ZrPd2Au (I4/mmm)
functional: DFT (r2SCAN)
L*: 78
a* value: 0.00
CIELAB yellow-blue coordinate b*: -1
colour coordinate C* (CIELAB): 1

monoclinic Ca3CdBr6Cl2 (C2/m, monoclinic)
functional: hybrid DFT (HSE06)
calculated energy band gap: 4.5 eV

monoclinic NaAgF2 (P21/m, monoclinic), under uniaxial strain of +2% in the [100] direction, other dimensions fixed
functional: DFT (PBEsol)
E(ε) − E(0): 1.551 meV atom⁻¹
tension-positive uniaxial stress: 1.781 GPa

InGa2CrSe6 (C2/c)
functional: r2SCAN shifted to the HSE06 gap
calculated excess of the optical onset over the energy gap: 0.28 eV
direct absorption onset at α = 10 μm⁻¹: 2.03 eV
direct absorption coefficient at 589 nm: 12 per μm
ideal PCE at 0.5 μm absorber thickness (direct transitions only): 26.3 %

monoclinic VIr2Te4Se2 (Cm, monoclinic)
functional: DFT (r2SCAN)
density ρ: 8.674 g/cm^3
average distance from each atom to its closest neighbor: 2.590 Å
a: 19.57 Å
b-axis lattice constant: 3.970 Å
cell length c: 5.447 Å
β (conventional cell): 93.09 °

orthorhombic RhGa2Ge (Cmcm, orthorhombic)
functional: DFT (r2SCAN)
bulk modulus K: 113 GPa

Ba3Au4Ge2 (C2/m)
functional: DFT (r2SCAN)
C46: -1.4 GPa

rhombohedral Ba2ZrTiS6 (R-3m, rhombohedral)
functional: r2SCAN + spin-orbit coupling
remark: The undoped crystal's own electrons and holes change the coefficient by 10 μV/K or more up to 10¹⁸ per cm³ at 300 K, up to 10¹⁹ at 600 K and up to 10²⁰ at 900 K, and the second set's often at heavier doping and lower temperature too. Those values, of which some even have their sign reversed, hang on the gap, and on giving electrons and holes the same relaxation time. r2SCAN usually makes a gap too narrow. HSE06 gives these bands a gap of 0.64 eV
intrinsic Seebeck coefficient at 300 K: -140 μV/K
intrinsic Seebeck coefficient at 600 K: -82 μV/K
intrinsic Seebeck coefficient at 900 K: -57 μV/K